Simulation summary

| Crystal | Symmetry | Theory | Result |
|---|---|---|---|
| monoclinic UAc2Rb3Se6 | C2/m, monoclinic | r²SCAN+rVV10 | computed least direct gap 0.50 eV; computed band gap with spin-orbit coupling 0.31 eV |
| AgBSe2 | C2/c | HSE06 | computed least direct gap 2.30 eV; computed band gap with spin-orbit coupling 1.92 eV |
| K3OBr | P4/mbm | r²SCAN+rVV10 | computed least direct gap 1.34 eV |
| Ca2AlNbO6 | C2/m | r2SCAN | computed least direct gap 3.85 eV |